First-principles data

formula; symmetry; theory; mean imaginary dielectric constant ε₂ due to interband transitions at wavelengths of 800 to 2500 nm
SmRhZn; Pnma; r2SCAN; 37
Mg2 Pd3 Sb2; #160; r2SCAN; 17
La3IrBiO; P21/m; r2SCAN+rVV10; 11
Mg1 Ni1 Sn2; #65; r2SCAN; 25
Ni1 Pt1 Sn2 Zn3; #194; r2SCAN; 22
BaIr4Si4; I4/m; r2SCAN; 23
Er2 Mg3 Ru1; #123; r2SCAN; 34
Co4Al11; P-1; r2SCAN; 31
B5 Os3 Sr2; #5; r2SCAN; 15
Hf4 In3 Mo1; #123; r2SCAN; 31
Ba3Cu2Al9; Immm; r2SCAN; 37
Mg1 Mn1 Pt2; #123; r2SCAN; 40